First-principles data

formula, symmetry, system, method, remark, result
Zr2CrPd9, "P4/mmm, no. 123", -, r²SCAN, -, mean atoms-in-molecules (AIM) basin volume for Zr 12.3 Å3; mean atoms-in-molecules (AIM) basin volume for Cr 11.4 Å3; mean atoms-in-molecules (AIM) basin volume for Pd 16.9 Å3
amorphous Ge9Se81S10, -, -, r²SCAN+rVV10, a learned potential made the glass; this method failed its lab check; its conductivities tend to be low, Allen–Feldman κ at 600 K 0.129 W/(m K)
SrInAl, "C2/m, no. 12", -, r²SCAN, -, Fermi-level density of states 0.24 per eV per atom
HfTi4C2N3 (110) surface, "I4mm, no. 107", 6.5 Å thin film, SevenNet-l3i5 (machine-learned potential), -, surface energy 1.67 J/m²
BaPt2P3, "P2_1/c, no. 14", "missing P atom (v_P), lattice site 4e (0.07, 0.12, 0.57), growth environment where the defect forms most readily", r²SCAN with HSE06 band edges, further charges may be stable, formation energy in the +3 charge state with the Fermi level at the valence band maximum 1.11 eV; formation energy in the +1 charge state with the Fermi level at the valence band maximum 1.53 eV
Be on BAs(001), -, -, r²SCAN with HSE06 band edges, this method failed a lab check: a barrier's change between two contacts on one III–V crystal; this method failed a lab check: a barrier's change between two nitrides or other such compounds on Si or Ge, n-type SBH 1.09 eV; p-type SBH 0.672 eV
WSb3(PO4)6, "R3, no. 146", -, r²SCAN+U, -, tungsten 5d occupation number per atom 3.0; occupied W 5d band center relative to the valence band maximum -7.45 eV; antimony 5s occupation number per atom 1.3; occupied Sb 5s band center relative to the valence band maximum -7.81 eV; antimony 5p occupation number per atom 1.2; occupied Sb 5p band center relative to the valence band maximum -7.66 eV
RbEuPO4, "Pnma, no. 62", -, r²SCAN, -, energy above hull (E_hull) 0.0 meV/atom; crystal binding energy relative to isolated atoms 5.35 eV atom⁻¹; density 5.37 g cm⁻³
hexagonal Laves phase ReBe2 (10-10) surface, -, "outermost layer a half layer of Be, subsurface 2 Be and Re2Be", r²SCAN, -, WF 4.70 eV
Tl3Ho2PuS6, C2/m, -, HSE, 4f levels left out, theoretical minimum direct band gap 2.55 eV
CoP4O12, "P-1, no. 2", -, r²SCAN+U, -, cobalt 3d occupation number per atom 6.7; occupied Co 3d band center relative to the valence band maximum -4.76 eV; phosphorus 3p occupation number per atom 1.1; occupied P 3p band center relative to the valence band maximum -5.86 eV; oxygen 2p occupation number per atom 5.0; occupied O 2p band center relative to the valence band maximum -3.02 eV
ZrRuRhIn, "F-43m, no. 216", -, HSE, -, theoretical E_g (with SOC) 0.00 eV
Fe3Ir13, "Amm2, no. 38", -, r²SCAN+DMFT at 600 K with a fixed double counting, -, relative DMFT spectral weight of the magnetic ions at the poorer gap edge (taken as 0 for no gap or a gap set by a wide band) 0.00 %
HfPd6Al, "P4/mmm, no. 123", -, r²SCAN, -, ΔH_f -0.77 eV atom⁻¹
Cd4S3Se, "R3m, no. 160", -, HSE, -, theoretical lowest direct band-gap energy E_dir 1.687 eV
MnCrSb2O8, "Cmmm, no. 65", -, r²SCAN+U, -, "band-gap shift per unit pressure -14.7 meV/GPa; theoretical V(dE_g/dV) 2.78 eV; theoretical V(∂E_g^dir/∂V) 2.77 eV; normalized volume derivative of the magnetic moment, (V/M)(dM/dV) 0.22; bulk modulus B 190 GPa"
FrPbAs, "R3m, no. 160", -, r²SCAN+rVV10, -, energy above hull (E_hull) 0.0 meV/atom; density 7.34 g cm⁻³; heat of formation with spin-orbit effects included -0.426 eV atom⁻¹
Pr2Ti2O5S2, "I4/mmm, no. 139", -, r²SCAN, -, ΔH_f -3.14 eV atom⁻¹
Hf2ZrS2Se4, "C2/m, no. 12", "ε_biax = -3% in the (001) plane, all other strains zero", rVV10, -, min. optical phonon freq. at Γ (imag. as negative) 35.25 1/cm
B7P3As2Sb2, R3m, -, r²SCAN, -, ΔH_f -0.03 eV atom⁻¹
YAgSn2S4, "P2/m, no. 10", -, DFT-LDA, doubtful: it includes the strain energy of another functional's geometry, ΔH_f -0.89 eV atom⁻¹
Sr5SSe4, "I4/mmm, no. 139", external pressure of 1 GPa, optB88-vdW, -, theoretical band gap 2.13 eV
InGe, "P4/mmm, no. 123", -, HSE, -, min. optical phonon freq. at Γ (imag. as negative) 70.95 1/cm
SrMg2As2(10-11)/BaS3(100), -, -, r²SCAN+rVV10, -, interface separation energy 0.522 J/m²; smallest cross-interface atomic separation 2.50 angstrom; interface dipole Δ -0.215 eV